Computed values

Ag<sub>2</sub>In intermetallic (Pnma) | PET-MAD-S 1.6 (machine-learned potential) | cell volume 227.8 Å³ | number of formula units Z 4
V3Ta2NbC6 (P4mm) | r²SCAN+SOC | cell volume 122.4 Å³ | number of atoms in the cell 12
Cu<sub>3</sub>Ni intermetallic (P6<sub>3</sub>/mmc) | PET-OMat-S (machine-learned potential) | cell volume (Z = 2) 92.01 Å³ | volume per atom 11.50 Å³
rubidium zinc oxide Rb<sub>2</sub>ZnO<sub>2</sub> (I4/mmm) | LDA | cell volume 211.2 Å³ | number of formula units Z 2
Ti<sub>2</sub>PtPdGa<sub>2</sub> intermetallic (P-6m2) | OFR2 | cell volume (Z = 1) 89.58 Å³
MoRh<sub>2</sub> intermetallic (Pnma) | PET-OMat-S (machine-learned potential) | cell volume (12 atoms) 173.5 Å³
MgAg<sub>2</sub>SiSSe<sub>3</sub> (Cm) | SevenNet-0+D3(BJ) (machine-learned potential) | cell volume (16 atoms) 381.6 Å³
Sr<sub>4</sub>N<sub>2</sub>Cl (R-3m) | r²SCAN+rVV10 | cell volume (hexagonal axes) 538.0 Å³ | number of formula units Z 3
MgCd3Se2Te2 (Cmm2) | PET-OMat-S (machine-learned potential) | cell volume 518.1 Å³ | number of atoms in the cell 16 | volume per atom 32.38 Å³
rhombohedral Ba<sub>2</sub>BiSbO<sub>6</sub> | PBEsol+D3(BJ) | cell volume (hexagonal axes, 30 atoms) 467.6 Å³
Cs<sub>4</sub>Y<sub>2</sub>O<sub>4</sub>(O<sub>2</sub>) (C2/m) | r²SCAN | cell volume 515.8 Å³ | number of formula units Z 2 | volume per atom 21.49 Å³
AuCu2Hg (I-4m2) | GGA-PBEsol | cell volume 120.1 Å³ | number of formula units Z 2 | volume per atom 15.01 Å³